When the Sc-Rh-Zn-Al compound Sc2Rh4ZnAl (P4/mmm, no. 123) is calculated with MACE-MPA-0 (machine-learned potential), the unit-cell volume is 121.2 Å³, the number of atoms in the cell is 8 and the volume per atom is 15.15 Å³.

When NbZr2TiSi8 (Amm2) is calculated with PET-OMAD-S (machine-learned potential), the unit cell volume (24 atoms) is 366.6 Å³.

When Ga2B2AsBi3 (C2) is calculated with PET-OMAD-S (machine-learned potential), the cell volume (Z = 2) is 371.3 Å³.

We ran r²SCAN on PTlF6 (R-3, no. 148) and found that its unit cell volume (hexagonal axes, 24 atoms) is 512.6 Å³.

We ran LDA on KRbAl2S4 (potassium rubidium aluminum sulfide) (Pm, no. 6) and found that its unit cell volume is 220.4 Å³ and its number of atoms in the cell is 8.

When NaCuCdSe2 (sodium copper cadmium selenide) (P3m1, no. 156) is calculated with r²SCAN, the cell volume V is 113.8 Å³ and the number of atoms in the cell is 5.

When SnSiO4 (Pmma) is calculated with SevenNet-l3i5 (machine-learned potential), the unit cell volume is 271.3 Å³ and the number of formula units Z is 2.

When ZrSnO4 (zirconium tin oxide) (I-4m2, no. 119) is calculated with PBEsol, the cell volume is 169.3 Å³, the number of atoms in the cell is 12 and the volume per atom is 14.11 Å³.

We ran PBEsol on Ba2AuO2Cl (R-3m, no. 166) and found that its unit-cell volume (hexagonal axes) is 452.7 Å³, its number of atoms in the cell is 18 and its volume per atom is 25.15 Å³.

We ran PBEsol on Sc2Cu2GeSiSb2 (P-4m2, no. 115) and found that its unit-cell volume is 141.8 Å³ and its number of formula units Z is 1.

We ran r²SCAN on CsInO2 (cesium indium oxide) (R3m, no. 160) and found that its unit-cell volume (hexagonal axes, 12 atoms) is 206.1 Å³.

We ran r2SCAN+U on CaFe10O16 (calcium iron oxide) (C222_1, no. 20) and found that its unit cell volume is 1212 Å³ and its number of formula units Z is 4.

We ran HSE06 on the Ta-Cr-Fe compound Ta2CrFe (P4/mmm, no. 123) (remark: doubtful) and found that its cell volume V (Z = 1) is 60.10 Å³.

When ZnInHfN3 (Cc) is calculated with r²SCAN, the unit cell volume (24 atoms) is 339.1 Å³ and the volume per atom is 14.13 Å³.

We ran PBE+D3(BJ) on MoReS4 (molybdenum rhenium sulfide) (C2/m, no. 12) and found that its volume of the unit cell is 407.5 Å³ and its number of formula units Z is 4.

When the La-Cu-Zn compound LaCu2Zn3 (P6/mmm, no. 191) is calculated with r²SCAN, the cell volume is 100.9 Å³ and the number of formula units Z is 1.